[PET-MAD-S 1.6 (machine-learned potential)] monoclinic calcium gallium arsenide (Ca3Ga2As4) (space group C2/c): unit cell volume = 874.3 Å³, number of formula units Z = 4, volume per atom = 24.29 Å³
[r2SCAN] tetragonal strontium tantalum molybdenum oxide (Sr2TaMoO6) (space group I4/m): unit cell volume = 260.4 Å³, number of formula units Z = 2, volume per atom = 13.02 Å³
[HSE06] orthorhombic Sr3GeO (space group Imma): unit cell volume = 516.8 Å³, number of formula units Z = 4
[PBEsol] AlPS2Se2 (space group P1): unit cell volume = 142.6 Å³, number of atoms in the cell = 6, volume per atom = 23.77 Å³
[PBE] tetragonal La3B12O2 (space group I4/mmm): unit cell volume = 396.8 Å³, number of atoms in the cell = 34
[r2SCAN+rVV10] trigonal La2WO5(O2) (space group P3): unit cell volume = 404.1 Å³, number of formula units Z = 3, volume per atom = 13.47 Å³
[PBEsol] zinc-blende ScN (space group F-43m): unit cell volume (8 atoms) = 113.4 Å³
[r2SCAN] C14 Laves phase YTc2: unit cell volume = 220.0 Å³, number of atoms in the cell = 12
[r2SCAN] cubic intermetallic TaW7 (space group Im-3m): unit cell volume = 257.4 Å³, number of atoms in the cell = 16
[PBEsol] rhombohedral bismuth aluminum oxide (BiAlO3) (space group R3m): unit cell volume (hexagonal axes, 15 atoms) = 166.5 Å³
[r2SCAN] chalcopyrite MgSiN2: unit cell volume = 169.0 Å³, number of atoms in the cell = 16, volume per atom = 10.56 Å³
[PET-MAD-S 1.6 (machine-learned potential)] cubic strontium tungsten aluminum oxide (Sr2WAlO6) (space group Fm-3m): unit cell volume (40 atoms) = 462.7 Å³
[PET-OMAD-S+D3(BJ) (machine-learned potential)] orthorhombic GaIn2AsSb2 (space group Imm2): unit cell volume = 350.7 Å³, number of atoms in the cell = 12
[PET-MAD-S 1.6 (machine-learned potential)] rhombohedral Ga2Al5P4As3 (space group R3m): unit cell volume (hexagonal axes, Z = 3) = 901.5 Å³
[r2SCAN] KSnBi (space group P63mc): unit cell volume = 232.4 Å³, number of formula units Z = 2
[MACE-MPA-0 (machine-learned potential)] B2PSb (space group P-4m2): unit cell volume (Z = 1) = 59.65 Å³, volume per atom = 14.91 Å³